DFT results

[r2SCAN with spin-orbit coupling] monoclinic NaCu3Se2 (C2/m, No. 12), temperature: 300, doping: 18: conductivity mass with 10¹⁸ electrons per cm³ at 300 K = 0.19 mₑ, peak power factor with electrons at 300 K for 10 fs = 1.7 μW/(cm K²), peak power factor with electrons at 300 K for 10 fs along the best axis = 2.8 μW/(cm K²), conductivity mass with 10¹⁸ holes per cm³ at 300 K = 0.67 mₑ, peak power factor with holes at 300 K for 10 fs = 13.4 μW/(cm K²), peak power factor with holes at 300 K for 10 fs along the best axis = 31.7 μW/(cm K²)